Calculated properties

## Cs2CdI3Cl [Immm]
r2SCAN+rVV10 shifted to the HSE06 gap results
index of refraction for a-polarized light (589 nm): 1.89
refractive index along the b axis at 589 nm: 1.99
n (E ∥ c, λ = 589 nm): 2.00

## At1 Na1 O6 Pt1 [P312]
r2SCAN shifted to the HSE06 gap results
ordinary-ray index of refraction at a wavelength of 589 nm: 3.85
n (E ∥ c, λ = 589 nm): 2.26

## Co21Ge2B6 [Fm-3m]
DFT-r2SCAN results
K0: 239 GPa

## Co7Pd [Fm-3m]
DFT-r2SCAN results
volume: 11 Å^3/atom

## Cr2SnTeO8 [Cmmm]
r2SCAN+U and HSE06 results
optical dielectric constant: 4.40
ε_ionic: 6.11
refractive index n: 2.10
Δn: 0.176
reflectivity below the band gap: 0.126
optical polarizability: 16.5 Å³ per formula unit

## N4 Sr1 Ta2 [Cmcm]
r2SCAN + spin-orbit coupling results
valence-band spin splitting: 0.00 meV
VB spin-splitting coefficient α: 0.00 eV Å
magnitude of the conduction-band spin splitting: 0.00 meV
conduction-band spin-splitting coefficient α: 0.00 eV Å

## C13H13FN2OS [P-1]
r2SCAN+rVV10 results
C 2p PDOS per atom integrated over occupied states: 2.7
occupied C 2p band center relative to the valence band maximum: -5.10 eV
H 1s PDOS per atom integrated over occupied states: 0.6
occupied H 1s band center relative to the valence band maximum: -5.67 eV
O 2p PDOS per atom integrated over occupied states: 4.6
occupied O 2p band center relative to the valence band maximum: -3.19 eV

## C18H10Br2N2O2S [C2/c]
r2SCAN+rVV10 results
distance between the nearest carbon and hydrogen atoms: 1.08 Å
distance between the nearest carbon and nitrogen atoms: 1.31 Å
shortest C–C bond length: 1.37 Å
distance between the nearest oxygen and sulfur atoms: 1.44 Å
distance between the nearest carbon and bromine atoms: 1.90 Å

## alpha-Ti(HPO4)2·H2O
DFT-r2SCAN results
r²SCAN bandgap excluding SOC: 3.58 eV

## FeMn2Si2 [Immm]
DFT-r2SCAN results
ΔEf: -0.2 eV atom⁻¹

## Na2UPu2S6 [C2/m]
r2SCAN+rVV10 results
⟨V_Bader⟩(Na): 9.4 Å3
⟨V_Bader⟩(U): 19.6 Å3
⟨V_Bader⟩(Pu): 20.4 Å3
⟨V_Bader⟩(S): 32.7 Å3

## K2MnGeTe4 [I-42m]
r2SCAN+rVV10 results
energy separation to the next valence band of the same spin: 0.01 eV

## K2NiCl4 [I4/mmm]
r2SCAN+U+rVV10 results
ΔEf: -1.7 eV atom⁻¹

## BaYCuTe2Se [Cmcm], Zr on Y's site
r2SCAN+rVV10 with HSE06 band edges results
remark: further charges may be stable
(1+/0) level relative to the valence band maximum: 0.97 eV
(1+/0) level's depth below the conduction band minimum: 0.30 eV

## In1 Pd1 Pt1 [C2/m]
DFT-r2SCAN results
Drude plasma energy ħΩ_p: 5.43 eV
Fermi velocity vF (rms): 8.08 ×10⁵ m/s
ρ·λ: 13.9 ×10⁻¹⁶ Ω m²
min. plasma freq.: 3.91 eV
ħω_p (max): 6.90 eV
resistivity–mean free path product along the best axis: 9.04 ×10⁻¹⁶ Ω m²

## Zn3Ni on amorphous ZrO2
DFT-r2SCAN results
remark: a learned potential made the glass
electrode work function (WF) after interface cleavage: 4.069 eV
work of separation W_sep without relaxation: 1.006 J m-2